With r2SCAN+rVV10, we obtain for CrSb2Se6 (space group R3) a ΔHf of -0.26 eV atom⁻¹.
With HSE06, we obtain for Cu2CdSiTeS3 (space group Cm) a ΔHf of -0.54 eV atom⁻¹.
With PBE0, we obtain for RbCuZrS3 (space group Cmcm) a ΔHf of -1.45 eV atom⁻¹.
With HSE06, we obtain for Mg2ZrTiO6 (space group R3) (1 + 1 superlattice) a ΔHf of -3.19 eV atom⁻¹.
Calculations on CsGaP (space group Immm) with r2SCAN+D3(BJ)-ATM+SOC (remark: doubtful: it includes the strain energy of another functional's geometry) yield a ΔHf of -0.49 eV atom⁻¹.
With HSE06+D3, we obtain for rock-salt PbTe (space group Fm-3m) a ΔHf of -0.44 eV atom⁻¹. Measurements on it find a formation enthalpy of -70.7 kJ/mol (298 K).
With r2SCAN, we obtain for BaZnSnSe4 (space group Ama2) a ΔHf of -1.15 eV atom⁻¹.
Calculations on MgCdGe (space group F-43m) with LDA yield a ΔHf of -0.13 eV atom⁻¹.
With r2SCAN, we obtain for CuInO(PO4) (space group Pnma) a ΔHf of -1.87 eV atom⁻¹.
Calculations on Sc4AsSbBi2 (space group P2/m) with r2SCAN+SOC (remark: doubtful: it includes the strain energy of another functional's geometry) yield a ΔHf of -1.08 eV atom⁻¹.
With HSE06, we obtain for BiAlO3 (space group Pcca) a ΔHf of -2.16 eV atom⁻¹.
Calculations on Mg3Ni2Sn3 (space group Cmcm) with r2SCAN yield a ΔHf of -0.17 eV atom⁻¹.
With r2SCAN, we obtain for a random alloy of Zn0.938Ni0.062O (space group P63mc) a ΔHf of -1.58 eV atom⁻¹.
Calculations on CsNaOsO4 (space group I-4) with SCAN+rVV10 (remark: doubtful: it includes the strain energy of another functional's geometry) yield a ΔHf of -1.44 eV atom⁻¹.
Calculations on La2Pt3CuGe4 (space group P-4m2) with r2SCAN yield a ΔHf of -0.94 eV atom⁻¹.
With r2SCAN, we obtain for CaLa2TiO6 (space group P21/c) a ΔHf of -3.58 eV atom⁻¹.
With r2SCAN, we obtain for BaCuCm2O5 (space group P4/mbm) a ΔHf of -2.79 eV atom⁻¹.
With SevenNet-0 (machine-learned potential), we obtain for CsRb2ReO4 (space group P-421m) a ΔHf of -1.58 eV atom⁻¹.
With r2SCAN, we obtain for Cu2Cr3GeS8 (space group R-3m) a ΔHf of -0.77 eV atom⁻¹.
With HSE06, we obtain for Sn2Si3C4Ge (space group R3m) a ΔHf of 0.49 eV atom⁻¹.
With PBEsol, we obtain for MoPt3 (space group Pmmm) a ΔHf of -0.28 eV atom⁻¹.
Calculations on MnSnSb2O8 (space group Cmmm) with PBEsol (remark: not the ground state) yield a ΔHf of -1.51 eV atom⁻¹.
With r2SCAN, we obtain for NaCa2GaF8 (space group Cmmm) a ΔHf of -3.57 eV atom⁻¹.
Calculations on CrAlS3 (space group Cmc21) with r2SCAN+rVV10 yield a ΔHf of -1.22 eV atom⁻¹.
Calculations on Cu2PdCl4 (space group I4/m) with r2SCAN yield a ΔHf of -0.62 eV atom⁻¹.
With revPBE+D3, we obtain for KGaSnSe4 (space group I222) a ΔHf of -0.67 eV atom⁻¹.
With r2SCAN, we obtain for Cu4ZnHgSn2Se4Te4 (space group Amm2) a ΔHf of -0.30 eV atom⁻¹.
With r2SCAN+rVV10, we obtain for RbNp2SbS8 (space group Cm) a ΔHf of -1.25 eV atom⁻¹.
Calculations on Sn2GeAs2 (space group R-3m) with optB86b-vdW yield a ΔHf of -0.01 eV atom⁻¹.
With r2SCAN+U, we obtain for KCr2OsO6 (space group P6322) a ΔHf of -1.93 eV atom⁻¹.
Calculations on Be2Cd2ZnHgS6 (space group Cm) with LAK (remark: doubtful: it includes the strain energy of another functional's geometry) yield a ΔHf of -0.77 eV atom⁻¹.
With r2SCAN, we obtain for Fe2Al13 (space group P-1) a ΔHf of -0.05 eV atom⁻¹.